Within r2SCAN, Eu2ScNbO7 [Imma, orthorhombic] is found to have an effective hole mass parallel to b of 1.4 m₀, an a-axis hole mass mh,a of 2.8 m₀ and an effective hole mass along the crystallographic c axis of 2.8 m₀.

A 2D slab of TiP2O6F2 [P-3m1, trigonal] (3 monolayers) was studied in rVV10, where its surface ionisation energy equals 7.97 eV.

Within r2SCAN, ordered W0.5Mo0.5Ni3 [Pmm2, orthorhombic] is found to have a 5d-projected local density of states at the Fermi level per eV per tungsten atom of 0.80, a 4d-projected local density of states at the Fermi level per eV per molybdenum atom of 1.06 and a 3d-projected local density of states at the Fermi level per eV per nickel atom of 0.50.

Y3PtSe2 [Fddd, orthorhombic] was studied in r2SCAN, where its volume equals 24.6 Å3/atom.

Within PET-OMat-S (machine-learned potential), Hf3TaSiGe [Aem2, orthorhombic] is found to have a bulk modulus K of 148 GPa.

SrCrTeO6 [P312, trigonal] was studied in r2SCAN, where its maximum local magnetic moment equals 1.63 Bohr magnetons and its magnetisation μ0M equals 0.00 T.

InPS4 [I-4, tetragonal] (T = 600 K) was studied in r2SCAN, where its median phonon mean free path for heat conduction equals 19 nm, its median heat-carrier speed equals 2.0 km/s and its median heat-carrier lifetime equals 8.6 ps.

Within r²SCAN+rVV10, TlPuSn2Cl8 [P-1, triclinic] is found to have a magnetisation μ0M of 0.16 T.